DFT results

[r2SCAN] AuCd2Ga [R3m]: calculated density = 9.391 g/cc, mean nearest-neighbour distance = 2.711 angstrom, a-axis length = 4.608 angstrom, lattice parameter c = 14.18 angstrom, mean radius of the first coordination shell around the cadmium site = 3.017 angstrom
[r2SCAN] promethium manganese oxide (PmMn₂O₆) [P3̄1m, No. 162]: calculated density = 5.54 g/cc, formation energy ΔEcp relative to the most competing phases = 19 meV atom⁻¹, DOS at the Fermi level = 0.55 per eV per atom
[r2SCAN] intermetallic TaCu₅Al₄ [P4/mmm, No. 123]: calculated density = 7.629 g/cc, mean nearest-neighbour distance = 2.540 angstrom, a-axis length = 2.957 angstrom, lattice parameter c = 15.10 angstrom, mean radius of the first coordination shell around the copper site = 2.653 angstrom
[r2SCAN+rVV10] As₂TeSe₂ [R3m, No. 160]: calculated density = 5.84 g/cc, formation energy ΔEcp relative to the most competing phases = 21 meV atom⁻¹, crystal binding energy relative to isolated atoms = 2.88 eV atom⁻¹
[r2SCAN] iron gallium antimonide (Fe₆GaSb₃) [R3m, No. 160]: calculated density = 7.95 g/cc, formation energy ΔEcp relative to the most competing phases = 115 meV atom⁻¹, crystal binding energy relative to isolated atoms = 3.79 eV atom⁻¹, DOS at the Fermi level = 0.50 per eV per atom
[r2SCAN+rVV10] amorphous Bi50Ti50 oxide (remark: a learned potential made the glass): mass density (ρ) = 6.71 g/cc
[r2SCAN] dhcp samarium: calculated density = 7.38 g/cc; vs expt.: Sm (R-3m): density = 7.5 g/cm³ (298 K)
[r2SCAN] intermetallic La₃AuGa₂ [P4/mmm, No. 123]: calculated density = 7.760 g/cc, mean nearest-neighbour distance = 3.262 angstrom, a-axis length = 3.699 angstrom, average of the 14 shortest interatomic distances from the Ga site = 3.491 angstrom
[r2SCAN] vanadium carbide (V₄C) [I4₁/amd, No. 141]: calculated density = 6.08 g/cc, formation energy ΔEcp relative to the most competing phases = 95 meV atom⁻¹, crystal binding energy relative to isolated atoms = 5.51 eV atom⁻¹, DOS at the Fermi level = 0.51 per eV per atom
[r2SCAN] Zr2Ti2N3 [C2/m]: calculated density = 6.17 g/cc, formation energy ΔEcp relative to the most competing phases = -18 meV atom⁻¹, crystal binding energy relative to isolated atoms = 6.77 eV atom⁻¹, DOS at the Fermi level = 0.47 per eV per atom
[r2SCAN] BeB₂O₄ [R3̄, No. 148]: calculated density = 3.16 g/cc, formation energy ΔEcp relative to the most competing phases = -25 meV atom⁻¹, crystal binding energy relative to isolated atoms = 6.64 eV atom⁻¹
[r2SCAN+rVV10] melt-quenched amorphous silicon aluminum oxide (Si₀.₈₉Al₀.₁₁O₁.₉₄₅) (remark: a learned potential made the glass): mass density (ρ) = 2.28 g/cc